{"compound": "TiVAl6 intermetallic", "space_group": "P4/mmm, tetragonal", "method": "r²SCAN", "unit cell volume (8 atoms) [Å³]": 122.0}
{"compound": "tin germanide SnGe", "space_group": "I-4m2, tetragonal", "method": "PBEsol", "unit cell volume [Å³]": 116.7, "number of formula units Z": 2}